At the GLLB-SC level, CsPO2S (P-1) shows a calculated GLLB-SC direct–fundamental gap difference of 0.00 eV.

According to r2SCAN meta-GGA, Nb6PtCu (Pm-3) has a wavelength of the dip in R(λ) of 550 nm and a reflectance R(λ_dip) of 63 %.